formula, symmetry, theory, D(EF) [per eV per atom]
orthorhombic lanthanum titanium antimonide LaTiSb₃, #57, r²SCAN+rVV10, 0.42
tetragonal Zr-Ti-Pd-Ag compound ZrTiPdAg, #99, r2SCAN, 0.43